Simulation summary

[r2SCAN] TaLa2KO6 [C2/m, monoclinic]: calculated least direct gap with spin-orbit coupling = 4.28 eV
[r2SCAN] ZrCaTeO6 [P-31c, trigonal]: calculated least direct gap with spin-orbit coupling = 3.87 eV